Computed values

compound & space group & method & DOS at E_F [per eV per atom] \\
\hline
BaSrPd2 & Amm2 & DFT-r2SCAN & 0.14 \\
La6As5Se & C2/m, No. 12 & r²SCAN+rVV10 & 0.21 \\
Y6Mg23Sb & Fm-3m, No. 225 & DFT-r2SCAN & 0.62 \\
CaAlGe & P63/mmc, No. 194 & DFT-r2SCAN & 0.20 \\
Cr2Ni3Rh4 & C2/m, No. 12 & DFT-r2SCAN & 0.89 \\
Ca5Pd2Ag & I4/mcm, No. 140 & DFT-r2SCAN & 0.63 \\
Sc4Zr2C3S3 & C2/c, No. 15 & DFT-r2SCAN & 0.29 \\
La5Ge3C & P63/mcm, No. 193 & DFT-r2SCAN & 0.96 \\
Sr3MgMn2O7 & Pmm2, No. 25 & r²SCAN+U & 0.053 \\
MgAg4Ga4 & C2/m & DFT-r2SCAN & 0.33 \\
K2Na3Pb & R-3m, No. 166 & DFT-r2SCAN & 0.39 \\
ScCuSi2 & Cmcm, No. 63 & DFT-r2SCAN & 0.22 \\
NiPd2Cu2 & C2/m & DFT-r2SCAN & 0.57 \\
Sr2AgGeSi2 & Fmmm, No. 69 & DFT-r2SCAN & 0.12 \\
Sc2CrGa3 & P63/mmc, No. 194 & DFT-r2SCAN & 0.24 \\
Sc2Mg3 & P4/mmm, No. 123 & DFT-r2SCAN & 0.63 \\
Tm2Re3Si5 & P4/mnc & DFT-r2SCAN & 0.36 \\
V6Mo5Pt & Immm, No. 71 & DFT-r2SCAN & 0.49 \\
Y6Bi2AsTe3 & C2/m, No. 12 & r²SCAN+rVV10 & 0.35 \\
Hf3Au4Si2 & P-62m, No. 189 & DFT-r2SCAN & 0.33 \\
Ca2SnBi5 & Cmmm & r²SCAN+rVV10 & 0.51 \\
Gd8Sn3O8 & C2/m, No. 12 & DFT-r2SCAN & 0.055 \\
Ba3Ag2Ge3 & Cmcm, No. 63 & DFT-r2SCAN & 0.57 \\
Bi4F15 & R-3c & DFT-r2SCAN & 0.24 \\